Simulation summary

Within r2SCAN+U and HSE06, rhombohedral B6 Cr1 O18 Sr6 Y1 (space group R-3) is found to have a static dielectric constant of 10.

Within r2SCAN meta-GGA, In4PAsSb2 (space group R3m) (at 2 GPa) is found to have a lowest optical phonon at the zone centre (negative if imaginary) of 27.62 cm⁻¹.

triclinic Cl6 H1 K1 Pd1 (space group P-1) was studied in r2SCAN+rVV10 shifted to the HSE06 gap, where its refractive index at long wavelengths equals 2.25, its electronic permittivity equals 5.06, its refractive index at 589 nm equals 2.69, its birefringence at long wavelengths equals 0.275, its birefringence at 589 nm equals 0.514 and its onset of direct absorption at 1 per μm equals 2.26 eV.

monoclinic C21H16N2O (space group Cc) was studied in r2SCAN+rVV10, where its hole mass (along b) equals 1.0 m_e and its hole mass (along c) equals 39 m_e.

SnV3S6 (space group P63/mcm) was studied in r2SCAN meta-GGA, where its band centre from the valence band top (filled shells, S 3p) equals -3.84 eV.

Within HSE06 hybrid DFT, orthorhombic Ag1 B1 Hg2 S4 (space group Pmn2_1) is found to have a formation energy of -0.3 eV per atom.

Within r2SCAN meta-GGA, rhombohedral F12 Mg3 Rb2 Y1 (space group R-3m) is found to have a magnetisation of 0.040 T and a spin polarisation at Fermi level of -100 %.

Within r2SCAN+rVV10, Rb2PtH2 (space group I4/mmm) is found to have a mean Bader basin volume (Rb) of 29.7 Å³, a mean Bader basin volume (Pt) of 40.6 Å³ and a mean Bader basin volume (H) of 11.3 Å³.

Negative charge carriers (e⁻) in double perovskite calcium magnesium tungstate was studied in HSE06 + SOC, where its Seebeck coefficient at 600 K (doping 1e+18 per cm³) equals -725 μV/K, its Seebeck coefficient at 600 K (doping 1e+19 per cm³) equals -528 μV/K, its Seebeck coefficient at 600 K (doping 1e+20 per cm³) equals -336 μV/K and its Seebeck coefficient at 600 K (doping 1e+21 per cm³) equals -173 μV/K.

monoclinic Dy2 Rb3 Se6 Sm1 (space group C2/m) was studied in HSE06 hybrid DFT (remark: 4f levels left out), where its theoretical band gap equals 2.7 eV.

M-type hexaferrite BaFe12O19 was studied in r2SCAN meta-GGA, where its lattice constant a equals 5.873 Å and its lattice constant c equals 23.120 Å. When it is measured, a = 5.893, c = 23.194 Å (magnetoplumbite (M-type), 298 K).

cubic Cu3N (copper nitride) (space group Pm-3m) was studied in HSE06 hybrid DFT, where its theoretical least direct gap equals 1.69 eV, its density equals 6.10 g/cm³ and its energy above competing phases equals 198 meV/atom. When it is measured, the density is 5.84 g/cm³ (298 K). When Cu3N (Pm-3m) is measured, the smallest direct gap is 2.15 eV (film, direct, activated reactive evaporation).